{"compound": "SrMgAg2", "space_group": "P63/mmc", "method": "DFT-r2SCAN", "plasma frequency [eV]": 5.58, "rms Fermi velocity [×10⁵ m/s]": 8.32, "resistivity times mean free path [×10⁻¹⁶ Ω m²]": 13.9, "lowest plasma frequency [eV]": 4.21, "highest plasma frequency [eV]": 6.15, "resistivity times mean free path along best axis [×10⁻¹⁶ Ω m²]": 11.8}
{"compound": "Ti2Ni2PtCuAl2", "space_group": "P-4m2", "method": "DFT-r2SCAN", "plasma frequency [eV]": 3.78, "rms Fermi velocity [×10⁵ m/s]": 3.64, "resistivity times mean free path [×10⁻¹⁶ Ω m²]": 13.0, "lowest plasma frequency [eV]": 3.69, "highest plasma frequency [eV]": 3.97, "resistivity times mean free path along best axis [×10⁻¹⁶ Ω m²]": 12.3}
{"compound": "CaHfRh2", "space_group": "P4/mmm", "method": "DFT-r2SCAN", "plasma frequency [eV]": 4.54, "rms Fermi velocity [×10⁵ m/s]": 6.44, "resistivity times mean free path [×10⁻¹⁶ Ω m²]": 16.8, "lowest plasma frequency [eV]": 4.05, "highest plasma frequency [eV]": 5.39, "resistivity times mean free path along best axis [×10⁻¹⁶ Ω m²]": 11.7}
{"compound": "HfAl2", "space_group": "I41/amd", "method": "DFT-r2SCAN", "plasma frequency [eV]": 3.72, "rms Fermi velocity [×10⁵ m/s]": 6.39, "resistivity times mean free path [×10⁻¹⁶ Ω m²]": 24.2, "lowest plasma frequency [eV]": 3.12, "highest plasma frequency [eV]": 3.98, "resistivity times mean free path along best axis [×10⁻¹⁶ Ω m²]": 20.5}
{"compound": "La5Pt3Cu2Al15", "space_group": "I4mm", "method": "DFT-r2SCAN", "plasma frequency [eV]": 3.65, "rms Fermi velocity [×10⁵ m/s]": 4.91, "resistivity times mean free path [×10⁻¹⁶ Ω m²]": 19.2, "lowest plasma frequency [eV]": 2.46, "highest plasma frequency [eV]": 4.11, "resistivity times mean free path along best axis [×10⁻¹⁶ Ω m²]": 15.5}
{"compound": "PdCu2Al4", "space_group": "I4/mmm", "method": "DFT-r2SCAN", "plasma frequency [eV]": 6.62, "rms Fermi velocity [×10⁵ m/s]": 11.0, "resistivity times mean free path [×10⁻¹⁶ Ω m²]": 12.9, "lowest plasma frequency [eV]": 6.57, "highest plasma frequency [eV]": 6.72, "resistivity times mean free path along best axis [×10⁻¹⁶ Ω m²]": 12.8}
{"compound": "ScRhAuZn", "space_group": "I-4m2", "method": "DFT-r2SCAN", "plasma frequency [eV]": 5.13, "rms Fermi velocity [×10⁵ m/s]": 7.14, "resistivity times mean free path [×10⁻¹⁶ Ω m²]": 13.6, "lowest plasma frequency [eV]": 3.43, "highest plasma frequency [eV]": 7.44, "resistivity times mean free path along best axis [×10⁻¹⁶ Ω m²]": 6.50}
{"compound": "MgZr2Pd9", "space_group": "P4/mmm", "method": "DFT-r2SCAN", "plasma frequency [eV]": 3.64, "rms Fermi velocity [×10⁵ m/s]": 4.50, "resistivity times mean free path [×10⁻¹⁶ Ω m²]": 19.4, "lowest plasma frequency [eV]": 2.36, "highest plasma frequency [eV]": 4.14, "resistivity times mean free path along best axis [×10⁻¹⁶ Ω m²]": 15.8}
{"compound": "La2Fe12P7", "space_group": "Pm", "method": "DFT-r2SCAN", "plasma frequency [eV]": 1.13, "rms Fermi velocity [×10⁵ m/s]": 1.17, "resistivity times mean free path [×10⁻¹⁶ Ω m²]": 49.3, "lowest plasma frequency [eV]": 0.91, "highest plasma frequency [eV]": 1.28, "resistivity times mean free path along best axis [×10⁻¹⁶ Ω m²]": 38.2}
{"compound": "CaYAuSi3", "space_group": "Fmmm", "method": "DFT-r2SCAN", "plasma frequency [eV]": 3.43, "rms Fermi velocity [×10⁵ m/s]": 5.04, "resistivity times mean free path [×10⁻¹⁶ Ω m²]": 22.2, "lowest plasma frequency [eV]": 3.06, "highest plasma frequency [eV]": 3.91, "resistivity times mean free path along best axis [×10⁻¹⁶ Ω m²]": 18.0}
{"compound": "PrAu2In4", "space_group": "Pnma", "method": "DFT-r2SCAN", "plasma frequency [eV]": 3.16, "rms Fermi velocity [×10⁵ m/s]": 5.62, "resistivity times mean free path [×10⁻¹⁶ Ω m²]": 29.4, "lowest plasma frequency [eV]": 2.39, "highest plasma frequency [eV]": 4.18, "resistivity times mean free path along best axis [×10⁻¹⁶ Ω m²]": 17.0}
{"compound": "Ti2Ta4Ga3C3", "space_group": "C2/c", "method": "DFT-r2SCAN", "plasma frequency [eV]": 3.87, "rms Fermi velocity [×10⁵ m/s]": 5.10, "resistivity times mean free path [×10⁻¹⁶ Ω m²]": 18.1, "lowest plasma frequency [eV]": 3.15, "highest plasma frequency [eV]": 4.19, "resistivity times mean free path along best axis [×10⁻¹⁶ Ω m²]": 16.1}